Computed values

According to r2SCAN, rhombohedral yttrium metaborate [R3, #146] has a density of 4.46 g/cm³, an energy above competing phases of 66 meV/atom and a cohesive energy of 6.87 eV/atom.

According to r2SCAN, trigonal ZnPt3Sc2 [P-3m1, #164] has a density of 12.40 g/cm³, an energy above competing phases of 49 meV/atom, a cohesive energy of 5.52 eV/atom and a states at Fermi level of 0.47 per eV per atom.